{"compound": "NbAl3", "space_group": "Pm-3m", "method": "PBEsol", "lowest optical phonon at the zone centre (negative if imaginary) [cm⁻¹]": 216.2, "mean linear thermal expansion coefficient at 300 K [10⁻⁶/K]": 12.41, "mean Grüneisen parameter at 300 K": 2.012, "heat capacity at constant pressure at 300 K [J/(mol K)]": 92.44, "entropy at 298.15 K [J/(mol K)]": 103.00}
{"compound": "Pd3Sn with 2 of 5 Sn atoms replaced by Pb", "method": "r2SCAN", "volume change on forming from the elements [%]": -11.28, "heat of formation [eV/atom]": -0.4546, "energy above competing phases [eV/atom]": 0.0009}
{"compound": "Cs4RbU3O12", "space_group": "Im-3m", "method": "r2SCAN", "energy above hull [meV/atom]": 58, "cohesive energy [eV/atom]": 5.47, "states at Fermi level [per eV per atom]": 0.52, "unenhanced Sommerfeld coefficient [mJ/(mol K²)]": 24.6, "density [g/cm³]": 6.80, "formation energy with spin-orbit coupling [eV/atom]": -2.811}
{"compound": "TaZn3", "space_group": "Pm-3m", "method": "r²SCAN, harmonic, at constant volume", "harmonic heat capacity at 298 K by r2SCAN [J/(mol K)]": 94.8}
{"compound": "Ba2Mg4InGa3", "space_group": "P-4m2", "method": "r2SCAN", "energy above hull [meV/atom]": 71, "cohesive energy [eV/atom]": 2.51, "states at Fermi level [per eV per atom]": 0.55, "unenhanced Sommerfeld coefficient [mJ/(mol K²)]": 12.9, "density [g/cm³]": 4.29}
{"compound": "Np3Rh4P4", "space_group": "Immm", "method": "r2SCAN", "energy above hull [meV/atom]": 37, "cohesive energy [eV/atom]": 5.54, "states at Fermi level [per eV per atom]": 0.54, "unenhanced Sommerfeld coefficient [mJ/(mol K²)]": 14.1, "density [g/cm³]": 11.14, "formation energy with spin-orbit coupling [eV/atom]": -1.125}
{"compound": "Y3Au4Al2", "space_group": "Amm2", "method": "r2SCAN", "energy above hull [meV/atom]": 17, "cohesive energy [eV/atom]": 4.57, "states at Fermi level [per eV per atom]": 0.68, "unenhanced Sommerfeld coefficient [mJ/(mol K²)]": 14.31, "density [g/cm³]": 9.75, "formation energy with spin-orbit coupling [eV/atom]": -0.919}
{"compound": "AcNiSbH", "space_group": "P3m1", "method": "r2SCAN", "energy above hull [meV/atom]": 0.0, "cohesive energy [eV/atom]": 4.11, "states at Fermi level [per eV per atom]": 0.45, "unenhanced Sommerfeld coefficient [mJ/(mol K²)]": 4.20, "density [g/cm³]": 8.55, "formation energy with spin-orbit coupling [eV/atom]": -0.841}
{"compound": "NiAl", "space_group": "P213", "method": "PBEsol+DMFT", "electronic heat capacity coefficient γ [mJ/(mol K²)]": 1.778}
{"compound": "Ba6PtAu2In", "space_group": "R3", "method": "r2SCAN", "energy above hull [meV/atom]": 74, "cohesive energy [eV/atom]": 3.30, "states at Fermi level [per eV per atom]": 0.73, "unenhanced Sommerfeld coefficient [mJ/(mol K²)]": 17.2, "density [g/cm³]": 5.63, "formation energy with spin-orbit coupling [eV/atom]": -0.571}
{"compound": "CdInPSe", "space_group": "R3m", "method": "r2SCAN", "lowest optical phonon at the zone centre (negative if imaginary) [cm⁻¹]": 43.33, "mean linear thermal expansion coefficient at 300 K [10⁻⁶/K]": 5.179, "mean Grüneisen parameter at 300 K": 0.650, "heat capacity at constant pressure at 300 K [J/(mol K)]": 93.68, "entropy at 298.15 K [J/(mol K)]": 147.88}
{"compound": "TaVCSe2", "space_group": "P3m1", "method": "r²SCAN+rVV10", "energy above hull [meV/atom]": 71, "cohesive energy [eV/atom]": 6.10, "states at Fermi level [per eV per atom]": 0.19, "unenhanced Sommerfeld coefficient [mJ/(mol K²)]": 2.25, "density [g/cm³]": 8.26, "formation energy with spin-orbit coupling [eV/atom]": -0.820}
{"compound": "C6O3N6", "space_group": "P63/m", "method": "r²SCAN+rVV10", "isochoric heat capacity (50 K) [J/(mol K)]": 48, "isochoric heat capacity (100 K) [J/(mol K)]": 98, "isochoric heat capacity (200 K) [J/(mol K)]": 164, "isochoric heat capacity (298 K) [J/(mol K)]": 207, "isochoric heat capacity (600 K) [J/(mol K)]": 284, "isochoric heat capacity (1000 K) [J/(mol K)]": 330}
{"compound": "hcp Ru", "space_group": "P63/mmc", "method": "PBEsol", "lowest optical phonon at the zone centre (negative if imaginary) [cm⁻¹]": 196.4, "mean linear thermal expansion coefficient at 300 K [10⁻⁶/K]": 5.774, "thermal expansion coefficient across the c axis at 300 K [10⁻⁶/K]": 5.195, "thermal expansion coefficient along the c axis at 300 K [10⁻⁶/K]": 6.931, "mean Grüneisen parameter at 300 K": 2.061, "heat capacity at constant pressure at 300 K [J/(mol K)]": 23.77, "observed": "linear thermal expansion coefficient 6.7 10⁻⁶/K (polycrystal, 273 to 373 K), linear thermal expansion coefficient 6.7 10⁻⁶/K (hcp, in the basal plane, 300 K), linear thermal expansion coefficient 8.8 10⁻⁶/K (hexagonal, along c, 323 K), heat capacity 24.1 J/(mol K) (hexagonal, 298 K)"}
{"compound": "Tl2BeF4", "space_group": "Pnma", "method": "r2SCAN", "isochoric heat capacity (50 K) [J/(mol K)]": 74.2, "isochoric heat capacity (100 K) [J/(mol K)]": 102.2, "isochoric heat capacity (200 K) [J/(mol K)]": 130.2, "isochoric heat capacity (298 K) [J/(mol K)]": 146.3, "isochoric heat capacity (600 K) [J/(mol K)]": 165.2, "isochoric heat capacity (1000 K) [J/(mol K)]": 170.8}
{"compound": "Pb2As3O6Cl", "space_group": "Pnma", "method": "r²SCAN+rVV10", "isochoric heat capacity (50 K) [J/(mol K)]": 79, "isochoric heat capacity (100 K) [J/(mol K)]": 142, "isochoric heat capacity (200 K) [J/(mol K)]": 209, "isochoric heat capacity (298 K) [J/(mol K)]": 245, "isochoric heat capacity (600 K) [J/(mol K)]": 282, "isochoric heat capacity (1000 K) [J/(mol K)]": 293}
{"compound": "Ba4PdIn3", "space_group": "Pmm2", "method": "r2SCAN", "energy above hull [meV/atom]": 50, "cohesive energy [eV/atom]": 2.96, "states at Fermi level [per eV per atom]": 0.87, "unenhanced Sommerfeld coefficient [mJ/(mol K²)]": 16.48, "density [g/cm³]": 5.31}
{"compound": "Y2Ga2Sn", "space_group": "Cmmm", "method": "r2SCAN", "energy above hull [meV/atom]": 79, "cohesive energy [eV/atom]": 4.16, "states at Fermi level [per eV per atom]": 0.47, "unenhanced Sommerfeld coefficient [mJ/(mol K²)]": 5.55, "density [g/cm³]": 6.23, "formation energy with spin-orbit coupling [eV/atom]": -0.727}
{"compound": "TiNb2Mo3", "space_group": "Cmmm", "system": "+0.75% (010) biaxial strain", "method": "PBEsol+DMFT", "electronic heat capacity coefficient γ [mJ/(mol K²)]": 17.064}
{"compound": "RuIrO4", "space_group": "I41md", "method": "PBEsol+DMFT", "electronic heat capacity coefficient γ [mJ/(mol K²)]": 10.458}
{"compound": "Pt5Ni4Cu", "space_group": "P4/mmm", "method": "PBEsol+DMFT", "electronic heat capacity coefficient γ [mJ/(mol K²)]": 69.47}
{"compound": "NiAu7Zn4", "space_group": "P-1", "method": "r2SCAN", "energy above hull [meV/atom]": 54, "cohesive energy [eV/atom]": 3.00, "states at Fermi level [per eV per atom]": 0.28, "unenhanced Sommerfeld coefficient [mJ/(mol K²)]": 8.0, "density [g/cm³]": 14.62, "formation energy with spin-orbit coupling [eV/atom]": -0.135}
{"compound": "Y2TaNi9", "space_group": "P4/mmm", "method": "r2SCAN", "energy above hull [meV/atom]": 116, "cohesive energy [eV/atom]": 5.07, "states at Fermi level [per eV per atom]": 0.23, "unenhanced Sommerfeld coefficient [mJ/(mol K²)]": 6.5, "density [g/cm³]": 9.26, "formation energy with spin-orbit coupling [eV/atom]": -0.232}
{"compound": "VMnAs", "space_group": "Amm2", "method": "r2SCAN", "energy above hull [meV/atom]": 101, "cohesive energy [eV/atom]": 3.98, "states at Fermi level [per eV per atom]": 0.43, "unenhanced Sommerfeld coefficient [mJ/(mol K²)]": 3.03, "density [g/cm³]": 7.12}
{"compound": "H-LaBO3", "space_group": "P21/m", "method": "r2SCAN", "isochoric heat capacity (50 K) [J/(mol K)]": 17.0, "isochoric heat capacity (100 K) [J/(mol K)]": 42.0, "isochoric heat capacity (200 K) [J/(mol K)]": 68.5, "isochoric heat capacity (298 K) [J/(mol K)]": 83.5, "isochoric heat capacity (600 K) [J/(mol K)]": 107.0, "isochoric heat capacity (1000 K) [J/(mol K)]": 117.0}
{"compound": "Ti4Mn4N", "space_group": "P4/mmm", "method": "r²SCAN+DMFT at 600 K with a fixed double counting", "magnetic ions' share of the states at the poorer edge of the gap by DMFT, taken as 0 if there is no gap or a wide band sets it [%]": 0.00, "electronic heat capacity coefficient by DMFT [mJ/(mol K²)]": 24.3}
{"compound": "YbF2", "space_group": "P42/mnm", "method": "r2SCAN", "energy above hull [meV/atom]": 102, "cohesive energy [eV/atom]": 5.18, "states at Fermi level [per eV per atom]": 0.84, "unenhanced Sommerfeld coefficient [mJ/(mol K²)]": 5.91, "density [g/cm³]": 6.92, "formation energy with spin-orbit coupling [eV/atom]": -3.896, "observed": "YbF2 (Fm-3m): formation enthalpy -1184 kJ/mol (298 K); YbF2 (cubic, Fm-3m): density 7.985 g/cm³"}
{"compound": "TaNiGe", "space_group": "Pnma", "system": "(001) surface, 3.6 Å film", "method": "PBEsol+DMFT", "electronic heat capacity coefficient γ [mJ/(mol K²)]": 5.523}
{"compound": "KH2S3", "space_group": "P1", "method": "a learned potential, harmonic, on a structure that the potential relaxed and DFT didn't", "ratio of the lowest phonon gap's upper edge to its lower (1 if there is no gap) by a learned potential": 1.04, "zero-point energy by a learned potential [meV per atom]": 94.5, "vibrational entropy at 298 K by a learned potential [J/(mol K)]": 181.8}
{"compound": "Pd2SbTe2", "space_group": "C2/m", "method": "r2SCAN", "energy above hull [meV/atom]": 111, "cohesive energy [eV/atom]": 3.33, "states at Fermi level [per eV per atom]": 0.48, "unenhanced Sommerfeld coefficient [mJ/(mol K²)]": 5.60, "density [g/cm³]": 8.46, "formation energy with spin-orbit coupling [eV/atom]": -0.263}
{"compound": "TiNi6Sn", "space_group": "P4/mmm", "method": "r2SCAN", "energy above hull [meV/atom]": 4, "cohesive energy [eV/atom]": 4.78, "states at Fermi level [per eV per atom]": 0.29, "unenhanced Sommerfeld coefficient [mJ/(mol K²)]": 5.52, "density [g/cm³]": 9.00, "formation energy with spin-orbit coupling [eV/atom]": -0.296}
{"compound": "Co5Rh", "space_group": "Cmmm", "method": "r2SCAN", "energy above hull [meV/atom]": 17, "cohesive energy [eV/atom]": 4.84, "states at Fermi level [per eV per atom]": 0.76, "unenhanced Sommerfeld coefficient [mJ/(mol K²)]": 10.68, "density [g/cm³]": 9.56}